With r2SCAN meta-GGA, we obtain for Ag₂Cr₂GeS₆ [No. 12] a heat capacity at constant volume (50 K) of 62 J/(mol K), a heat capacity at constant volume (100 K) of 132 J/(mol K), a heat capacity at constant volume (200 K) of 216 J/(mol K), a heat capacity at constant volume (298 K) of 244 J/(mol K), a heat capacity at constant volume (600 K) of 266 J/(mol K) and a heat capacity at constant volume (1000 K) of 272 J/(mol K).
Calculations on Ga2GeO4 [Ama2] with r2SCAN meta-GGA yield a heat capacity at constant volume (50 K) of 26.6 J/(mol K), a heat capacity at constant volume (100 K) of 62.3 J/(mol K), a heat capacity at constant volume (200 K) of 107.8 J/(mol K), a heat capacity at constant volume (298 K) of 133.0 J/(mol K), a heat capacity at constant volume (600 K) of 161.0 J/(mol K) and a heat capacity at constant volume (1000 K) of 169.4 J/(mol K).
Calculations on 2H-MoTe₂ with r2SCAN+rVV10 yield a heat capacity at constant volume (50 K) of 23.7 J/(mol K), a heat capacity at constant volume (100 K) of 48.9 J/(mol K), a heat capacity at constant volume (200 K) of 66.3 J/(mol K), a heat capacity at constant volume (298 K) of 70.8 J/(mol K), a heat capacity at constant volume (600 K) of 73.8 J/(mol K) and a heat capacity at constant volume (1000 K) of 74.4 J/(mol K).
With r2SCAN+rVV10, we obtain for As₂OS₂ [No. 1] a heat capacity at constant volume (50 K) of 32.5 J/(mol K), a heat capacity at constant volume (100 K) of 61.5 J/(mol K), a heat capacity at constant volume (200 K) of 93.5 J/(mol K), a heat capacity at constant volume (298 K) of 107.0 J/(mol K), a heat capacity at constant volume (600 K) of 119.5 J/(mol K) and a heat capacity at constant volume (1000 K) of 122.5 J/(mol K).